Simulation summary

Compound & Space group & Method & Result \\
\hline
ZrSnS2Se2 & Pm & PBE+D3(BJ) & unit cell volume (6 atoms) 143.4 Å³; volume per atom 23.90 Å³ \\
hexagonal AgS & P63/mmc & DFT-r2SCAN & unit cell volume (Z = 6) 265.3 Å³ \\
MgGdCu2 & Fm-3m & SevenNet-l3i5 (machine-learned potential) & unit cell volume (16 atoms) 297.7 Å³; volume per atom 18.60 Å³ \\
tetragonal CeC2 & - & vdW-DF3-opt2 & unit cell volume 88.08 Å³; number of formula units Z 2; volume per atom 14.68 Å³ \\
rhombohedral B4P2AsSb & R3m & PET-OMat-S (machine-learned potential) & unit cell volume (hexagonal axes) 334.3 Å³; number of atoms in the cell 24; volume per atom 13.93 Å³ \\
triclinic PbB2ZrS3O3 & P1 & PBE0-1/3 & unit cell volume (Z = 1) 176.5 Å³; volume per atom 17.65 Å³ \\
In5Ga3N8 & P-4 & GFN1-xTB (tight binding) & unit cell volume 246.6 Å³; number of formula units Z 1; volume per atom 15.41 Å³ \\
hexagonal Sc2InGaS6 & P-6m2 & DFT (LDA) & unit cell volume 212.5 Å³; number of formula units Z 1; volume per atom 21.25 Å³ \\
ZnSb2O4 & P42/mbc & DFT-r2SCAN & unit cell volume 435.7 Å³; number of atoms in the cell 28; volume per atom 15.56 Å³ \\
rhombohedral Sb2Se2Te & R3m & optB88-vdW & unit cell volume (hexagonal axes, Z = 3) 455.8 Å³; volume per atom 30.39 Å³ \\
monoclinic BaAu9Zn3 & C2/m & DFT-r2SCAN & unit cell volume 484.9 Å³; number of formula units Z 2 \\
HfZr2SiC4 & P3m1 & DFT-HSE06 & unit cell volume (Z = 1) 117.6 Å³ \\
AlO(OH) & Pmn21 & revPBE & unit cell volume (Z = 2) 59.76 Å³ \\
cubic Ba2CaH6 & Fm-3m & PET-OMAD-S+D3(BJ) (machine-learned potential) & unit cell volume (Z = 4) 560.4 Å³; volume per atom 15.57 Å³ \\
chalcopyrite MgSiSb2 & - & PET-OMAD-S (machine-learned potential) & unit cell volume 476.9 Å³; number of atoms in the cell 16; volume per atom 29.81 Å³ \\
monoclinic Pb4SeBr6 & Cm & r²SCAN+rVV10 & unit cell volume (Z = 2) 675.6 Å³; volume per atom 30.71 Å³ \\